First-principles data

| formula | symmetry | functional | result |
|---|---|---|---|
| magnesium nickel tantalum oxide Mg2NiTa2O8 | #15 | r2SCAN+U | root-mean-square displacement of magnesium atoms along a at 298 K 0.086 Å; rms vibrational amplitude of Mg in the b direction at 298 K 0.070 Å; u_rms of Mg along c at 298 K 0.069 Å; root-mean-square displacement of nickel atoms along a at 298 K 0.072 Å; rms vibrational amplitude of Ni in the b direction at 298 K 0.070 Å; u_rms of Ni along c at 298 K 0.066 Å |
| calcium lanthanum gallium oxide CaLaGaO4 | #62 | DFT-r2SCAN | root-mean-square displacement of gallium atoms along a at 298 K 0.078 Å; rms vibrational amplitude of Ga in the b direction at 298 K 0.079 Å; u_rms of Ga along c at 298 K 0.065 Å; root-mean-square displacement of oxygen atoms along a at 298 K 0.089 Å; rms vibrational amplitude of O in the b direction at 298 K 0.087 Å; u_rms of O along c at 298 K 0.083 Å |
| ordered Mg0.75Hg0.25O | #65 | DFT-r2SCAN | root-mean-square displacement of oxygen atoms along a at 298 K 0.082 Å; rms vibrational amplitude of O in the b direction at 298 K 0.085 Å; u_rms of O along c at 298 K 0.081 Å |
| lithium cerium antimonide Li3CeSb2 | #164 | DFT-r2SCAN | u_rms of Li along c at 298 K 0.154 Å; root mean square atomic displacement (Li, ⊥ c, 298 K) 0.143 Å; u_rms of Ce along c at 298 K 0.087 Å; root mean square atomic displacement (Ce, ⊥ c, 298 K) 0.089 Å; u_rms of Sb along c at 298 K 0.095 Å; root mean square atomic displacement (Sb, ⊥ c, 298 K) 0.092 Å |
| Ni2CoTeO6 | #146 | r2SCAN+U | u_rms of O along c at 298 K 0.075 Å; root mean square atomic displacement (O, ⊥ c, 298 K) 0.069 Å |
| V3O5F | #31 | r2SCAN+U | root-mean-square displacement of fluorine atoms along a at 298 K 0.074 Å; rms vibrational amplitude of F in the b direction at 298 K 0.088 Å; u_rms of F along c at 298 K 0.086 Å |
| Cs3(HSeO4)(SeO4) | P21/m | DFT-r2SCAN | root-mean-square displacement of cesium atoms along a at 298 K 0.168 Å; rms vibrational amplitude of Cs in the b direction at 298 K 0.145 Å; u_rms of Cs along c at 298 K 0.159 Å; root-mean-square displacement of hydrogen atoms along a at 298 K 0.159 Å; rms vibrational amplitude of H in the b direction at 298 K 0.188 Å; u_rms of H along c at 298 K 0.226 Å |
| sodium tungsten oxide Na4WO5 | #2 | DFT-r2SCAN | root-mean-square displacement of sodium atoms along a at 298 K 0.107 Å; rms vibrational amplitude of Na in the b direction at 298 K 0.121 Å; u_rms of Na along c at 298 K 0.117 Å; root-mean-square displacement of tungsten atoms along a at 298 K 0.071 Å; rms vibrational amplitude of W in the b direction at 298 K 0.084 Å; u_rms of W along c at 298 K 0.064 Å |